Simulation summary

| compound | symmetry | functional | result |
|---|---|---|---|
| CuIn2S4 | I-4 | r²SCAN | vibrational entropy (50 K) 37.1 J/(mol K); vibrational entropy (100 K) 90.3 J/(mol K); vibrational entropy (200 K) 177.1 J/(mol K); vibrational entropy (298 K) 238.7 J/(mol K); vibrational entropy (600 K) 354.9 J/(mol K); vibrational entropy (1000 K) 443.1 J/(mol K) |
| LaCoPd2Ga4 | R-3m | r²SCAN | energy above hull 92 meV/atom; cohesive energy 4.11 eV/atom; states at Fermi level 0.41 per eV per atom; unenhanced Sommerfeld coefficient 7.68 mJ/(mol K²); density 8.22 g/cm³ |
| Co2In2Ge | P-3m1 | PBEsol+DMFT | electronic heat capacity coefficient γ 11.590 mJ/(mol K²) |
| Na3Ag3W2O6F6 | R-3 | r²SCAN | isochoric heat capacity (50 K) 130 J/(mol K); isochoric heat capacity (100 K) 242 J/(mol K); isochoric heat capacity (200 K) 364 J/(mol K); isochoric heat capacity (298 K) 418 J/(mol K); isochoric heat capacity (600 K) 472 J/(mol K); isochoric heat capacity (1000 K) 488 J/(mol K) |
| NbPt2 | I4/mmm | r²SCAN | energy above hull 24 meV/atom; cohesive energy 6.68 eV/atom; states at Fermi level 0.45 per eV per atom; unenhanced Sommerfeld coefficient 3.18 mJ/(mol K²); density 16.47 g/cm³; formation energy with spin-orbit coupling -0.722 eV/atom |
| GdCuIn | P-62m | r²SCAN | energy above hull 0.0 meV/atom; cohesive energy 3.89 eV/atom; states at Fermi level 0.45 per eV per atom; unenhanced Sommerfeld coefficient 3.15 mJ/(mol K²); density 8.71 g/cm³ |
| Sr12Pd6In | Im-3 | r²SCAN | energy above hull 56 meV/atom; cohesive energy 3.01 eV/atom; states at Fermi level 0.51 per eV per atom; unenhanced Sommerfeld coefficient 22.8 mJ/(mol K²); density 4.54 g/cm³ |
| ScIrSi3 | I4mm | r²SCAN | energy above hull 108 meV/atom; cohesive energy 5.69 eV/atom; states at Fermi level 0.27 per eV per atom; unenhanced Sommerfeld coefficient 3.15 mJ/(mol K²); density 6.60 g/cm³; formation energy with spin-orbit coupling -0.650 eV/atom |